Calculated properties

According to r²SCAN, Sr3Rh8B6 in Fmmm, #69 has a superconducting temperature at other mu star (0.10) of 0.00 K and a superconducting temperature at other mu star (0.16) of 0.00 K.

According to PBEsol+SOC, BaPtSb in P-6m2 has a superconducting temperature at other mu star (0.10) of 4.4 K and a superconducting temperature at other mu star (0.16) of 2.8 K.

According to PBEsol+SOC, Ag3Sn in Imm2, #44 has a superconducting temperature at other mu star (0.10) of 0.00 K and a superconducting temperature at other mu star (0.16) of 0.00 K.

At the PBEsol+SOC level, Ca2IrAl3 in P6_3/mmc, #194 shows a superconducting temperature at other mu star (0.10) of 0.52 K and a superconducting temperature at other mu star (0.16) of 0.00 K.

At the PBEsol+SOC level, HfMoP in P-62m, #189 shows a superconducting temperature at other mu star (0.10) of 0.00 K and a superconducting temperature at other mu star (0.16) of 0.00 K.

At the r²SCAN level, In3Se4 in R-3m, #166 shows a superconducting temperature at other mu star (0.10) of 2.6 K and a superconducting temperature at other mu star (0.16) of 1.4 K.

According to r²SCAN, HfZrC2 in P4/mmm has a superconducting temperature at other mu star (0.10) of 0.00 K and a superconducting temperature at other mu star (0.16) of 0.00 K.

At the r²SCAN level, BaMg2Si2 in I4/mmm, #139 shows a superconducting temperature at other mu star (0.10) of 0.00 K and a superconducting temperature at other mu star (0.16) of 0.00 K.